[a dielectric-dependent hybrid + SOC] β-Ga1.5In0.5O3/β-In0.5Al0.5GaO3 interface (substrate: β-In0.5Al0.5GaO3(010)): electron barrier from the first layer into the second = 0.376 eV, calculated first layer's gap = 4.438 eV, calculated second layer's gap = 4.685 eV
[HSE06 + SOC] AlP₀.₂₅As₀.₇₅/GaP₀.₃₇₅As₀.₆₂₅ interface (substrate: GaAs(001)): electron barrier from the first layer into the second = 0.224 eV, hole barrier from the first layer into the second = -0.559 eV, calculated first layer's gap = 1.941 eV, calculated second layer's gap = 1.605 eV
[HSE06 + SOC] GaAs/In₀.₀₆₂₅Al₀.₁₈₇₅Ga₀.₇₅As₀.₈₇₅Sb₀.₁₂₅ interface (substrate: GaAs(001)): electron barrier from the first layer into the second = 0.0970 eV, hole barrier from the first layer into the second = -0.152 eV, calculated first layer's gap = 1.30 eV, calculated second layer's gap = 1.25 eV
[HSE06 + SOC] Ga₀.₁₂₅In₀.₈₇₅As/AlSb₀.₆₈₇₅As₀.₃₁₂₅ interface (substrate: GaSb(001)): electron barrier from the first layer into the second = 1.19 eV, hole barrier from the first layer into the second = -0.0453 eV, calculated first layer's gap = 0.218 eV, calculated second layer's gap = 1.37 eV
[HSE06 + SOC] MgTe₀.₁₈₇₅S₀.₈₁₂₅/MgSe₀.₆₈₇₅S₀.₃₁₂₅ interface (substrate: InP(001)): electron barrier from the first layer into the second = -0.133 eV, hole barrier from the first layer into the second = 0.510 eV, calculated first layer's gap = 3.28 eV, calculated second layer's gap = 3.65 eV
[a dielectric-dependent hybrid + SOC] β-Ga₁.₅Al₀.₅O₃/β-AlGaO₃ interface (substrate: β-AlGaO₃(001)): electron barrier from the first layer into the second = 0.532 eV, calculated first layer's gap = 5.66 eV, calculated second layer's gap = 6.35 eV
[HSE06 + SOC] Si/Ge₀.₄₆₈₇₅Si₀.₅₃₁₂₅ interface (substrate: Si(001)): electron barrier from the first layer into the second = 0.165 eV, hole barrier from the first layer into the second = -0.489 eV, calculated first layer's gap = 1.123 eV, calculated second layer's gap = 0.799 eV
[HSE06 + SOC] ZnSe/Hg₀.₂₅Zn₀.₄₃₇₅Cd₀.₃₁₂₅S interface (substrate: GaAs(001)): electron barrier from the first layer into the second = -0.814 eV, hole barrier from the first layer into the second = 0.463 eV, calculated first layer's gap = 2.32 eV, calculated second layer's gap = 1.97 eV
[HSE06 + SOC] Zn₀.₁₈₇₅Cd₀.₄₃₇₅Mg₀.₃₇₅S/Hg₀.₃₇₅Zn₀.₃₁₂₅Cd₀.₃₁₂₅S interface (substrate: ZnSe(001)): electron barrier from the first layer into the second = -0.824 eV, hole barrier from the first layer into the second = -0.597 eV, calculated first layer's gap = 3.030 eV, calculated second layer's gap = 1.609 eV
[HSE06 + SOC] Ga₀.₉₃₇₅Al₀.₀₆₂₅As/Ga₀.₆₂₅Al₀.₃₇₅As interface (substrate: GaAs(001)): electron barrier from the first layer into the second = 0.260 eV, hole barrier from the first layer into the second = 0.179 eV, calculated first layer's gap = 1.373 eV, calculated second layer's gap = 1.812 eV
[HSE06 + SOC] In₀.₂₅Al₀.₇₅P₀.₄₃₇₅Sb₀.₅₆₂₅/Zn₀.₃₁₂₅Cd₀.₆₈₇₅S₀.₄₃₇₅Se₀.₅₆₂₅ interface (substrate: In₀.₆₂₅Ga₀.₃₇₅As(110)) (remark: this method failed a lab check: barrier for electrons): electron barrier from the first layer into the second = -0.862 eV
[HSE06 + SOC] In0.0625Al0.9375Sb/InAs0.875Sb0.125 on GaSb(001): electron barrier from the first layer into the second = -1.376 eV, hole barrier from the first layer into the second = 0.109 eV, calculated first layer's gap = 1.402 eV, calculated second layer's gap = 0.135 eV